First-principles data

Calculations on PdAu2 (space group C2/m) (-2.4% [010] uniaxial strain) with r²SCAN yield a maximum distance from Pd to its first-shell neighbors of 2.932 Å and an average transverse strain of 1.084 %.